With DFT (r2SCAN), we obtain for IrGe₄ [No. 68] a volume-normalised absorption cross-section of a small spherical particle in water over 400–700 nm of 9.5 μm²/μm³ and a volume-normalised absorption cross-section of a small spherical particle in water over 700–1350 nm of 4.1 μm²/μm³.

Calculations on Heusler NdCu₂In with DFT (r2SCAN) yield a L* (CIELAB colour) of 78, a CIELAB a* of -4, a yellowness (b*) of 7 and a CIELAB chroma of 8.